Computed values

Fe₂Co₅Ni₅ (space group C2/m) | BEEF-vdW | magnetization M 1.37 Bohr magnetons per atom
CuInPbTe₃Se (space group P1), on the lattice of CuInSnTe3Se | r²SCAN (remark: without LO-TO splitting) | maximum zone-center phonon frequency (no LO-TO splitting) 194 cm⁻¹
Li₃AgBr₄ (space group I4̄2m) | r²SCAN | lowest optical-branch frequency at the BZ center (negative for an imaginary mode) 41.08 cm⁻¹ | relative permittivity εr (electronic contribution, averaged over directions) 2.951 | zero-frequency electronic refractive index (directional average) 1.718 | extraordinary minus ordinary refractive index -0.005
CuIn₃P₂S₂ (space group P4̄m2) | HSE06+SOC | intrinsic Seebeck coefficient along the a axis at 600 K -625 uV/K | intrinsic Seebeck coefficient along the a axis at 900 K -410 uV/K | Seebeck coefficient along c at zero doping and T = 600 K -707 uV/K | Seebeck coefficient along c at zero doping and T = 900 K -492 uV/K
MgGaAlS₄ (space group Imma) | r²SCAN | electron Fröhlich parameter αe 0.628 | binding energy of the electron polaron 31 meV | polaron effective mass m*p (electron) 0.21 m₀ | Fröhlich α (holes) 1.35 | binding energy E_pol of a hole polaron 68 meV | m_pol (holes) 0.98 m₀
ZnCN2 (space group I-42d) | a fit to the RPA's screening (on r2SCAN's bands) | screening parameter 1.33 Å⁻¹
Ag₅TeSe₂ (space group I4/mmm) | r2SCAN+rVV10 | Drude plasma energy ħΩ_p 2.91 eV | r.m.s. Fermi speed 3.62 ×10⁵ m/s | ρ0λ product 21.8 ×10⁻¹⁶ Ω m² | plasma frequency along the direction where it is lowest 2.73 eV | largest principal plasma frequency 3.25 eV | ρλ along the most favorable axis 17.8 ×10⁻¹⁶ Ω m²
TiTaFe₂Ir₂Al₂ (space group P4̄m2) | r²SCAN | Vzz(Ti) 0.11 ×10²¹ V/m² | Ti-site field-gradient asymmetry parameter 0.63 | magnitude of the Ti quadrupole coupling constant 0.663 MHz | highest Ti NQR frequency 0.136 MHz | Vzz(Ta) 0.75 ×10²¹ V/m²
HfZrO4 (space group P-4m2), interstitial Mg | r2SCAN, against HSE06's band edges | depth of the donor charge transition level from the CBM 0.77 eV | ionisation energy of the defect's deepest level with respect to the closer band edge 0.77 eV
Co₄Pd₃ (space group C2/m), spins ferromagnetic | PBEsol | magnetization M 1.14 Bohr magnetons per atom
Ga₄SiAs₄ (space group P31m) | r²SCAN | magnetization M 0.00 Bohr magnetons per atom
Pd2Au6Bi (space group C2/m) | r²SCAN | computed electronic band gap 0.00 eV